Computed values

Sc₃Mg₂In (P3̄m1, trigonal) | r²SCAN | asymptotic Curie temperature: 16 K
Fe₇Sn (I4/mmm, tetragonal) | MS0 | DOS within ~0.2 eV of EF: 0.578 states/eV per atom | spin polarization near the Fermi level: -25.06 % | largest local magnetic moment (spin contribution): 2.583 μ_B
VTcTe (F4̄3m, cubic) | DD-RSH-CAM with spin-orbit coupling | computed Eg^dir − Eg (DD-RSH-CAM): 0.61 eV
WMn₃Te₈ (R3̄m, rhombohedral) | rev-vdW-DF2 | density: 7.328 g/cm³ | mean nearest-neighbour distance: 2.685 angstrom | unit cell dimension a: 7.425 angstrom | cell length c: 19.50 angstrom | mean distance d_avg of the 6 nearest atoms from the W site: 2.726 angstrom
YGaH6 (R-3m), on the lattice of YRhH6 | HSE12s | computed Eg: 0.0 eV
MgZnSnO4 (Imma), at 300 K | r²SCAN | phonon frequency below which 50% of the heat is carried for a grain size of 100 nm: 94 cm-1 | phonon frequency below which 90% of the heat is carried for a grain size of 100 nm: 248 cm-1
TiMnRhSn (F-43m) | r²SCAN | mean atomic volume: 15 Å3/atom
Ba₂ScO₄ (I4/mmm, tetragonal), (101) facet, a half layer of O termination above Ba | r²SCAN | change in distance of the outermost O atoms from the slab midplane on relaxation: -0.15 angstrom
TlBi₂Cl₇ (P1̄, triclinic) | r2SCAN and r2SCAN+rVV10 | total (electronic + ionic) dielectric constant: 22
Ti3InN (Pm-3m), Zr substituting for Ti, 16.7% Zr | HSE | computed energy separation between the highest filled and lowest empty states: 0.000 eV
Sr₃IrGa (Pmmn, orthorhombic) | r²SCAN | Vzz(Ga): -6.51 ×10²¹ V/m² | asymmetry parameter of the electric field gradient at Ga: 0.20 | Ga quadrupolar coupling magnitude: 26.9 MHz | max. NQR freq. (Ga): 13.6 MHz
PdAg (I41/amd) | r²SCAN | heat of formation: -0.1 eV atom⁻¹
CaAg7F12 (Immm) | HSE | computed Eg: 0.0 eV
Ag₄(SO₄)Te (P2₁3, cubic), neutral O vacancy defect, O-rich conditions | r²SCAN | formation energy E_f: 2.5 eV
RbCu₃O₂ (P3̄m1, trigonal) | MACE-MPA-0 (machine-learned potential) | VRH shear modulus G: 8.33 GPa | aggregate Young's modulus Y (VRH): 22.70 GPa | elastic modulus C11: 55.97 GPa | elastic modulus C12: 25.45 GPa | elastic modulus C13: 12.64 GPa | elastic modulus C33: 40.09 GPa
Cu2ZnSnSe2S2 (Fmm2), at 300 K | r²SCAN | cubic anharmonic force as a percentage of the harmonic force at classical thermal displacements: 22 | percent of heat-carrying phonon scattering due to four-phonon processes: 17 | percent of lattice heat conduction due to interband phonon tunneling: 2
amorphous Zr47La28Y25 oxide | r2SCAN with HSE06's shift (remark: a learned potential made the glass) | computed Tauc bandgap Eg: 5.202 eV | refractive index at 633 nm: 2.100
Sr₃ScCrO₆ (R3̄c, rhombohedral) | r2SCAN+U | heat of formation: -3.2 eV atom⁻¹
Ca₄AsPO (I4mm, tetragonal), La atom occupying a Ca lattice site, Wyckoff position 2a (0, 0, 0.35) | r2SCAN with HSE06 band edges | charge-state transition level (+1/0) referenced to the VBM: 2.02 eV | charge-state transition level (+1/0) under the CBM: 0.01 eV
CdAl₄Sb₄S (R3m, rhombohedral), S-on-Sb antisite, at (0, 0, 0.95) on Wyckoff site 3a, growth optimized to form this defect | r2SCAN+rVV10 with HSE06 band edges (remark: further charges may be stable) | E_form at the VBM (q = +1): 0.34 eV | E_form at the VBM (q = -1): 3.11 eV | E_form at the VBM (q = -2): 5.20 eV
Sc2Te3 (C2/m), electrons | r2SCAN + spin-orbit coupling (remark: The undoped crystal's own electrons and holes change the coefficient by 10 μV/K or more up to 10²⁰ per cm³ at 300 K, up to 10²⁰ at 600 K and up to 10²⁰ at 900 K, and the second set's often at heavier doping and lower temperature too. Those values hang on the overlap, and on giving electrons and holes the same relaxation time. r2SCAN can close a real gap. HSE06 gives these bands a gap of 0.22 eV) | maximum power factor divided by relaxation time at 300 K: 10 ×10¹⁰ W/(m K² s) | maximum power factor divided by relaxation time at 600 K: 25 ×10¹⁰ W/(m K² s) | maximum power factor divided by relaxation time at 900 K: 37 ×10¹⁰ W/(m K² s)
beta-K₂Te₂ (P6₃/mmc, hexagonal) | r2SCAN+rVV10 | pressure coefficient of the band gap dE_g/dP: -2.1 meV/GPa | computed dE_g/d ln V: 0.03 eV | computed aV (lowest direct gap): 0.03 eV | bulk modulus under hydrostatic loading: 14.6 GPa
Fm-3m Al(100) on I4/mmm TiGa3(001) | r2SCAN+rVV10 | ideal work of separation (W_sep): 2.92 J/m² | shortest interfacial contact distance: 2.59 angstrom | contact potential difference: 0.0190 eV
NbNiRhPt (I-4m2) | r²SCAN | (ρλ)_max (worst transport axis): 11.9 ×10⁻¹⁶ Ω m²